compound; symmetry; functional; remark; result
Al3O4; #227; PBEsol; -; unit cell volume (56 atoms) 547.3 Å³
Pt3PrB; #99; PBE; -; unit cell volume (5 atoms) 84.25 Å³
AlReV2; #131; LAK; -; "unit cell volume 112.9 Å³; number of formula units Z 2"
Al3InP4; #38; HSE06; -; "unit cell volume 346.5 Å³; number of formula units Z 2"
Pd5TlSe; P4/mmm; r2SCAN+rVV10; -; unit cell volume (7 atoms) 117.7 Å³
NbZrN2; #12; PBEsol; -; unit cell volume (16 atoms) 177.1 Å³
Be2PbSnSeTe3; #6; r2SCAN+rVV10; -; "unit cell volume 220.9 Å³; number of formula units Z 1"
Pd2NiF8; C2/m; MACE-MPA-0 (machine-learned potential); not the ground state; unit cell volume (22 atoms) 289.0 Å³